DFT results

When Ag15Mg2Sr2 in R-3m, no. 166 is calculated with r2SCAN, the unsigned quadrupole coupling constant (QCC) of Mg is 2.52 MHz and the highest nuclear quadrupole resonance frequency of magnesium is 0.755 MHz. When barium cerium(IV) phosphate in C2/c, no. 15 is calculated with r2SCAN shifted to the HSE06 gap, the long-wavelength refractive index is 1.91, the electronic contribution to the dielectric constant is 3.64, the n(589 nm) is 2.00, the birefringence in the long-wavelength limit is 0.105, the birefringence Δn at 589 nm is 0.148 and the Abbe number Vd is 11. We ran r2SCAN+rVV10 on YLa3Sr3Te8 in R-3m, no. 166 and found that its width of the photon-energy range with hyperbolic dispersion is 0.00 eV and its average interband ε₂ between 800 and 2500 nm is 1.6. When Co2N in Pnnm (+2.4% biaxial strain in the (001) plane, other dimensions held) is calculated with PET-OMAD-S (machine-learned potential), the lowest zone-center optical phonon frequency (negative if imaginary) is 159.6 cm-1. We ran r2SCAN with HSE06 band edges on N substituting for O (N_O) in AlScLa2O6 in P21/c, no. 14 (at (0.33, 0.23, 0.04) on a 4e lattice site) (remark: further charges may be stable) and found that its triple donor level (3+/2+) above Ev is 1.18 eV, its triple donor level (3+/2+) below Ec is 4.73 eV, its transition level (2+/0) above Ev is 1.45 eV, its transition level (2+/0) below Ec is 4.45 eV, its acceptor level (0/1-) above Ev is 2.10 eV and its acceptor level (0/1-) below Ec is 3.81 eV. We ran r2SCAN on ZnAg2Ba2O2Se2 in I4/mmm, no. 139 and found that its energy above the hull (EAH) is 42 meV/atom, its atomisation energy per atom is 4.04 eV atom⁻¹ and its crystallographic density Dx is 6.84 g/cm3. We ran r2SCAN on Cu2LaAsN in Cmcm, no. 63 and found that its absorptive part of the interband relative permittivity at 3 eV is 9.1 and its absorptive part of the interband relative permittivity at 5 eV is 7.5. We ran r2SCAN+rVV10 on N2S3O5 in P21/c, no. 14 and found that its mean atomic volume is 14 A^3/atom.